{"compound": "(110)-oriented O8 Sn3 Sr2 surface", "space_group": "C2/m", "system": "film thickness 16.7 Å", "method": "HSE06 hybrid DFT", "surface electron affinity [eV]": 2.86}
{"compound": "N1 O1 Se2 Tb3", "space_group": "C2/m", "system": "vanadium replacing Tb, atomic position 4i: 0.39, 0, 0.06", "method": "r²SCAN with HSE06 band edges", "remark": "further charges may be stable", "zero phonon line (electron capture at charge +2) [eV]": 1.75, "relaxation energy (electron capture at charge +2) [eV]": 0.85, "mean phonon energy (electron capture at charge +2) [meV]": 70, "lower bound on the Huang Rhys factor (electron capture at charge +2)": 12.2, "emission peak if radiative (electron capture at charge +2) [eV]": 0.90}
{"compound": "(0001)-oriented Pd3 Rh2 surface", "space_group": "R-3m", "system": "film thickness 11.1 Å", "method": "r²SCAN+D3(BJ)", "surface energy [J/m²]": 3.11}
{"compound": "F5 Li1 Zn2", "space_group": "Cmcm", "method": "HSE06 hybrid DFT", "calculated least direct gap [eV]": 6.92, "calculated band gap with spin-orbit coupling [eV]": 6.59}
{"compound": "Al2 Ga1 N3", "space_group": "Cm", "system": "vacant Ga site, Wyckoff position 2a at (0.33, 0, 0.66), chemical potentials most favourable to the defect", "method": "r²SCAN with HSE06 band edges", "formation energy with Fermi level at valence band top (charge +3) [eV]": 4.34, "formation energy with Fermi level at valence band top (charge +2) [eV]": 5.68, "formation energy with Fermi level at valence band top (charge 0) [eV]": 7.09, "formation energy with Fermi level at valence band top (charge -1) [eV]": 9.08, "formation energy with Fermi level at valence band top (charge -2) [eV]": 11.42, "formation energy with Fermi level at valence band top (charge -3) [eV]": 14.54}
{"compound": "Al2 Y1 Zn3", "space_group": "P6/mmm", "method": "optB88-vdW", "volume [Å³ per atom]": 18.0}
{"compound": "Al4 In2 P1 Sb5", "space_group": "Cm", "system": "-1.2% isotropic strain within the (001) plane", "method": "DFT (PBEsol)", "energy relative to the unstrained cell [meV/atom]": 3.041, "mean in-plane stress, positive in tension [GPa]": -1.392}
{"compound": "Ag3 Au4 In1", "space_group": "I4/mmm", "method": "r2SCAN meta-GGA", "mean Bader charge (Ag) [e]": 0.17, "mean Bader charge (Au) [e]": -0.33, "mean Bader charge (In) [e]": 0.81}
{"compound": "Ba2 Ga1 In1 O5", "space_group": "Imma", "system": "vacant O site, 8g site at (0.25, 0.01, 0.25)", "method": "r²SCAN with HSE06 band edges", "remark": "further charges may be stable", "emission width at 300 K (hole capture at charge +1) [eV]": 0.53}
{"compound": "Na2NpO4", "space_group": "Pbam", "method": "r2SCAN meta-GGA", "nearest neighbours (Np–O) [Å]": 1.89, "nearest neighbours (Na–O) [Å]": 2.35}
{"compound": "Au1 Cu1 Ga2 O4", "space_group": "P-6m2", "system": "at 4 gigapascals", "method": "DFT (PBEsol)", "remark": "without LO-TO splitting", "highest zone-center phonon frequency [cm⁻¹]": 748}
{"compound": "Ge4 Ir4 Sr3", "space_group": "Immm", "method": "r2SCAN meta-GGA", "states at Fermi level with spin-orbit coupling [per eV per atom]": 0.44}
{"compound": "Zr2Si on Si(110), with segregated Zn", "method": "r2SCAN meta-GGA", "interface energy [J/m²]": 0.68}
{"compound": "Fm-3m Yb(110) on F-43m BP(110), fit 3", "method": "r²SCAN+rVV10 with HSE06 band edges", "remark": "this method failed a lab check: a barrier's change between two metals on one substrate", "electron barrier [eV]": 1.23, "hole barrier [eV]": 0.724}
{"compound": "strontium digallide", "space_group": "P6/mmm", "method": "r2SCAN meta-GGA", "formation energy [eV per atom]": -0.60}
{"compound": "KNa2YSi6O15", "space_group": "Imma", "method": "r2SCAN meta-GGA", "bulk modulus [GPa]": 67}
{"compound": "Ge1 O1 Rb2 Se2", "space_group": "C2/m", "method": "r²SCAN+rVV10", "electrons per atom (filled shells, O 2p)": 5.0, "band centre from the valence band top (filled shells, O 2p) [eV]": -3.34, "electrons per atom (filled shells, Se 4p)": 4.9, "band centre from the valence band top (filled shells, Se 4p) [eV]": -0.95}
{"compound": "Ag1 Cd2 In1 Se4", "space_group": "I-42m", "system": "vanadium replacing In, defect formation energy minimized over growth conditions", "method": "r²SCAN+rVV10 with HSE06 band edges", "formation energy with Fermi level at valence band top (charge +2) [eV]": 0.50, "formation energy with Fermi level at valence band top (charge +1) [eV]": 0.42, "formation energy with Fermi level at valence band top (charge 0) [eV]": 0.77, "formation energy with Fermi level at valence band top (charge -1) [eV]": 2.56}
{"compound": "ScIn3GaN5", "space_group": "R3m", "method": "HSE06 hybrid DFT", "remark": "without LO-TO splitting", "highest zone-center phonon frequency [cm⁻¹]": 685}
{"compound": "Si4 Ta1 Zr5", "space_group": "P4/m", "method": "r2SCAN meta-GGA", "volume [Å³ per atom]": 18.2}
{"compound": "Au1 N1 P2 Sr6", "space_group": "P2_1/c", "method": "r²SCAN+rVV10", "mean Bader basin volume (Sr) [Å³]": 22.1, "mean Bader basin volume (Au) [Å³]": 48.6, "mean Bader basin volume (P) [Å³]": 44.2, "mean Bader basin volume (N) [Å³]": 23.1}
{"compound": "(10-10)-oriented Ba1 Bi2 Mg2 surface", "space_group": "P-3m1", "system": "terminated by a half layer of Ba over MgBi", "method": "r²SCAN+rVV10", "surface energy [J/m²]": 0.69}
{"compound": "Zn2SnSiAs4", "space_group": "I-4", "system": "Sn vacancy", "method": "r²SCAN with HSE06 band edges", "remark": "further charges may be stable", "unpaired electrons (charge +2)": 0.00, "unpaired electrons (charge +1)": 1, "unpaired electrons (charge 0)": 0.00, "unpaired electrons (charge -3)": 1}
{"compound": "Ba3 Co1 N2 O1", "space_group": "P4/mmm", "method": "r2SCAN meta-GGA", "energy above hull [meV/atom]": 24, "cohesive energy [eV/atom]": 4.51, "density [g/cm³]": 5.61}